Simulation summary

| Formula | Space group | Theory | Result |
|---|---|---|---|
| Sn<sub>2</sub>CdY | Amm2 | PET-MAD-S 1.6 (machine-learned potential) | unit cell volume (8 atoms) 214.1 Å³ |
| Ta<sub>3</sub>InB<sub>8</sub> | P6/mmm | DFT-HSE06 | cell volume 124.9 Å³; number of formula units Z 1 |
| Al<sub>2</sub>MnLa<sub>3</sub>O<sub>9</sub> | P4/mmm | DFT-PBE | unit cell volume (15 atoms) 170.5 Å³; volume per atom 11.37 Å³ |
| CaHfCu4Al2 | P-6m2 | DFT-HSE06 | cell volume V 135.7 Å³; number of atoms in the cell 8 |